Simulation summary

Within r2SCAN meta-GGA, AlCo₂Sc (space group No. 123) is found to have a principal component of the electric field gradient at the scandium site of 1.91 ×10²¹ V/m², an EFG asymmetry parameter η at the Sc site of 0.00, a magnitude of the Sc quadrupole coupling constant of 10.2 MHz, a highest nuclear quadrupole resonance frequency of scandium of 2.18 MHz, a principal component of the electric field gradient at the cobalt site of -2.17 ×10²¹ V/m² and an EFG asymmetry parameter η at the Co site of 0.85.
BaGeO₆Ru (space group No. 149) was studied in r2SCAN and HSE06, where its optical permittivity ε_opt equals 4.58, its ionic part of the relative permittivity equals 10.4, its refractive index n equals 2.14, its linear birefringence equals 0.371, its below-gap reflectance equals 0.132 and its αe equals 16.8 Å³ per formula unit.
HgMgS₂ (space group No. 166) was studied in DFT (PBEsol), where its lowest optical phonon frequency at Γ (imaginary shown as negative) equals 81.24 cm⁻¹, its mean high-frequency relative permittivity equals 6.051 and its n_avg (long-wavelength limit, mean over directions) equals 2.460.
Ba₂PtSi (space group No. 160) was studied in r2SCAN+rVV10, where its ρλ along the worst axis equals 63.5 ×10⁻¹⁶ Ω m².